First-principles data

PBE+U run on Na2ZnFeF7 (space group Ima2) finished: cell volume V = 590.0 Å³, number of formula units Z = 4
r²SCAN run on HfV₂Zn₄ (space group P6̄m2, No. 187) finished: cell volume V (7 atoms) = 107.9 Å³, volume per atom = 15.41 Å³
GGA-PBE run on Zr2CoAsP (space group P63/mmc) finished: cell volume V (10 atoms) = 167.8 Å³, volume per atom = 16.78 Å³
GGA-PBEsol run on CuAlI₄ (space group I4̄, No. 82) finished: cell volume V = 427.1 Å³, number of atoms in the cell = 12, volume per atom = 35.60 Å³